r²SCAN and HSE06 predicts that Er2Cu2O5 (space group Pna21) has a single-crystal elastic constant C11 of 235 GPa, a single-crystal elastic constant C12 of 80.8 GPa, a single-crystal elastic constant C13 of 116 GPa, a single-crystal elastic constant C22 of 211 GPa, a single-crystal elastic constant C23 of 90.7 GPa and a single-crystal elastic constant C33 of 234 GPa.
r²SCAN+rVV10 gives Pb₅SeS₄ (space group I4/mmm) an EFG tensor eigenvalue Vzz for Se of -0.37 ×10²¹ V/m² and a η of the EFG at Se of 0.00.
r²SCAN+rVV10 shifted to the HSE06 gap gives C12H10Cl3P (space group C2/c) a refractive index along c* at a wavelength of 589 nm of 1.80, a refractive index for 589 nm light polarised parallel to the b-axis of 1.91 and a refractive index na at 589 nm of 1.98.
r²SCAN+rVV10 shifted to the HSE06 gap predicts that C₁₄H₁₅N₅O₄ (space group P1̄) has a long-wavelength refractive index of 1.84, an ion-clamped dielectric constant of 3.38, a refractive index at 589 nm of 1.94, an optical birefringence (λ → ∞) of 0.499, a refractive-index anisotropy at 589 nm of 0.659 and a lowest photon energy with direct absorption coefficient α_dir ≥ 1 μm⁻¹ of 3.21 eV.
r²SCAN+rVV10 gives BaIn₂Te₄ (space group P4/nbm) an rms thermal displacement of Ba atoms parallel to c at 298 K of 0.158 Å, a u_rms of Ba perpendicular to c at 298 K of 0.124 Å, an rms thermal displacement of In atoms parallel to c at 298 K of 0.104 Å, a u_rms of In perpendicular to c at 298 K of 0.138 Å, an rms thermal displacement of Te atoms parallel to c at 298 K of 0.124 Å and a u_rms of Te perpendicular to c at 298 K of 0.127 Å.
DFT (PBEsol) gives CdC₂N₂S₂ (space group C2/c) a modulus of rigidity (Hill average) of 6.04 GPa, a Young's modulus (Voigt–Reuss–Hill average) of 15.46 GPa, a Hill-averaged Poisson ratio of 0.280, an aggregate compressional wave velocity VP of 2.604 km s⁻¹, a vt (polycrystal) of 1.439 km s⁻¹ and a Debye temperature from elastic constants of 180.2 K.
rVV10 gives an atomically thin sheet of NbSn₃S₈ (space group P2/m) (1 ML) an E_vac − EF of 5.88 eV.
DFT (r2SCAN) predicts that Zr₄AuSnC₂ (space group P6̄m2) has a 4d orbital population per Zr atom (occupied states) of 2.9, a band center ε_4d − EF of occupied Zr states of -2.69 eV, a 5d orbital population per Au atom (occupied states) of 9.6, a band center ε_5d − EF of occupied Au states of -4.80 eV, a 5s orbital population per Sn atom (occupied states) of 1.4 and a band center ε_5s − EF of occupied Sn states of -7.57 eV.
HSEsol predicts that barium magnesium fluoride (space group Cmc2₁) has a static k value of 11.2. Experimentally, BaMgF4 (Cmc21) has a static permittivity of 10 (film).
r²SCAN+rVV10 with HSE06 band edges predicts that Au(111) on a Ca-terminated CaZrO₃(010) substrate has an electron barrier height of 2.94 eV.
r²SCAN+rVV10 gives La₂Pd₂O₅(100) on a SrZnF₄(101) substrate a work of separation (WoS) of 1.54 J m⁻², a d_min (film–substrate) of 1.85 Å and an interface dipole Δ of -0.60 eV.
r²SCAN+rVV10 gives NaSbTe₂ (space group R3̄m) a mass per unit volume of 5.33 g/cm³, an E_hull (compound itself excluded from the hull) of -30 meV atom⁻¹ and a cohesive energy (E_coh) of 2.75 eV per atom. As measured, NaSbTe2 (cubic, Fm-3m) has a density of 5.24 g/cm³ (X-ray density, metastable, quenched).
r²SCAN+rVV10 predicts that Cs₂TeCl₆(110) on a Ge₃N₄(101̄0) substrate has a work of separation (WoS) of 0.69 J m⁻², a d_min (film–substrate) of 2.18 Å and an interface dipole Δ of -0.43 eV.
hybrid DFT (HSE06) gives Cd₃ZnO₄ (space group P4̄3m) (under biaxial strain of -1% in the (110) plane) a min. optical phonon freq. at Γ (imag. as negative) of 81.56 cm⁻¹.
DFT (r2SCAN) gives the (331) surface of Eu₂RhH₆ (space group Fm3̄m) an E_vac − EF of 2.46 eV.
DFT (r2SCAN) gives Sm₂InGe₂ (space group P4/mbm) a reflectivity (450 nm) of 53 %, a reflectivity (550 nm) of 52 %, a reflectivity (633 nm) of 57 % and a reflectivity (650 nm) of 57 %.